First-principles data

rVV10 run on cotunnite-type stannous chloride (Pnma) finished: lowest Γ-point phonon frequency excluding acoustic modes (imaginary reported as negative) = 25.51 cm^-1
r2SCAN+rVV10 run on MgZnBi (C2/m) finished: Im ε_inter at ħω = 0.5 eV = 5.8, Im ε_inter at ħω = 0.75 eV = 23, Im ε_inter at ħω = 1 eV = 23, Im ε_inter at ħω = 1.25 eV = 22, Im ε_inter at ħω = 1.5 eV = 27, Im ε_inter at ħω = 2 eV = 26